Computed values

Fe2GaSi [P4/mmm, tetragonal], (102)-oriented surface
functional: the study of adsorption in BEEF-vdW (on RPBE's structures)
Bayesian error estimate σ for the adsorption energy of oxygen (BEEF-vdW): 0.28 eV
Bayesian error estimate σ for the adsorption energy of carbon (BEEF-vdW): 0.39 eV
BEEF-vdW ensemble standard deviation of E_ads(C) − E_ads(O): 0.55 eV